DFT results

Calculations on Sc2Zr3Ge4 (space group Pnma) with r²SCAN (remark: the magnetic order is undecided) yield a net magnetic moment μ of 0.13 Bohr magnetons per atom. Calculations on amorphous Hf33La26Al24Y17 oxide with r2SCAN+rVV10 (remark: a learned potential made the glass) yield an isochoric specific heat capacity from harmonic phonons at 500 K of 0.415 J g⁻¹ K⁻¹ and an isochoric specific heat capacity from harmonic phonons at 600 K of 0.429 J g⁻¹ K⁻¹. Calculations on Pd6CuTe (space group Fm-3m) with r²SCAN yield a bulk modulus K of 161 GPa. Experimentally, Fe3O4 (Fd-3m) has a refractive index of 2.42 (at 589 nm, 298 K). With r2SCAN+U shifted to the HSE06 gap, we obtain for Fe3O4 (space group Cmcm) a static refractive index n(0) of 2.53, a high-frequency dielectric constant ε_∞ of 6.42, a 589 nm refractive index of 2.34, a Δn (long-wavelength limit) of 0.247, an optical birefringence at 589 nm of 0.752 and an E_onset (direct absorption, α = 1/μm) of 1.77 eV. With r²SCAN, we obtain for a (213)-oriented Nb2Mo surface (space group I4/mmm) a work function Φ of 3.81 eV. Calculations on MnZn3Te4 (space group P-42m) ((110) biaxial strain, ε = -0.8%) with PBEsol yield a highest phonon frequency at q = 0 for the cell used in the calculation of 213.3 1/cm, a largest on-site spin moment of 4.183 μB, a strain energy E_s of 0.945 meV atom⁻¹ and an average in-plane stress (tensile positive) of -0.668 GPa. With r²SCAN, we obtain for CeCuSn (space group P63/mmc) a DOS at the Fermi level (SOC included) of 0.16 per eV per atom. Calculations on K3U3VSe8 (space group R-3m) with r2SCAN+rVV10 yield a mean K Bader volume of 21.9 Å3, a mean U Bader volume of 21.4 Å3, a mean V Bader volume of 12.9 Å3 and a mean Se Bader volume of 37.1 Å3. With a dielectric-dependent hybrid + SOC, we obtain for the interface of PbSnO3 with KNbO3 on PbSnO3(001) a band offset VBM(PbSnO3) − VBM(KNbO3) of 0.321 eV, a computed bandgap of PbSnO3 of 3.003 eV and a computed bandgap of KNbO3 of 2.748 eV. With r²SCAN, we obtain for BaCa2Ti2O7 (space group I4/mmm) a mass density of 4.66 g/cm³, an E_hull (compound itself excluded from the hull) of 26 meV atom⁻¹ and a cohesive energy of the solid of 6.32 eV/atom. Calculations on ordered MoSe0.5S1.5 (space group P3m1) with r2SCAN+rVV10 (remark: without LO-TO splitting) yield a highest optical phonon frequency at Γ of 466 1/cm. With RS-DDH, we obtain for a zinc-on-aluminum substitution in cubic double perovskite Sr2AlTaO6 (1 of 4 replaced) (remark: doubtful: the run may have ended in a false, metastable or unconverged electronic or spin state) a computed maximum bandgap in the neighbourhood of the Fermi energy of 4.597 eV and a computed electronic gap between occupied and empty levels of 0.000 eV. With r2SCAN+rVV10, we obtain for a neutral missing selenium atom in MoSeS (space group P-6m2) (Se-rich growth conditions) a ΔE_f of 2.66 eV. Calculations on hole carriers in SbSe2 (space group C2/m) with HSE06 + SOC yield a thermopower at 900 K for a doping level of 1e+18 cm⁻³ of 689 μV K⁻¹, a thermopower at 900 K for a doping level of 1e+19 cm⁻³ of 540 μV K⁻¹, a thermopower at 900 K for a doping level of 1e+20 cm⁻³ of 342 μV K⁻¹ and a thermopower at 900 K for a doping level of 1e+21 cm⁻³ of 148 μV K⁻¹. With r2SCAN+rVV10 shifted to the HSE06 gap, we obtain for CuCd2GaTe4 (space group I-42m) a static refractive index n(0) of 2.93, a high-frequency dielectric constant ε_∞ of 8.61, a 589 nm refractive index of 3.46, a Δn (long-wavelength limit) of 0.028, an optical birefringence at 589 nm of 0.112 and an E_onset (direct absorption, α = 1/μm) of 1.37 eV. Calculations on electrons as charge carriers in SbSeI (space group Pnma) with r2SCAN + SOC yield a max. power factor/τ (T = 300 K) of 11 ×10¹⁰ W/(m K² s), a max. power factor/τ (T = 600 K) of 20 ×10¹⁰ W/(m K² s) and a max. power factor/τ (T = 900 K) of 27 ×10¹⁰ W/(m K² s).